r2SCAN gives TiFeSi [P-62m] an elastic stiffness C11 of 292 GPa, an elastic stiffness C12 of 74.3 GPa, an elastic stiffness C13 of 126 GPa, an elastic stiffness C33 of 200 GPa and an elastic stiffness C44 of 149 GPa.

r2SCAN predicts that AlAu6MgBa2 [No. 166] has a mean atomic volume of 25 Å³/atom.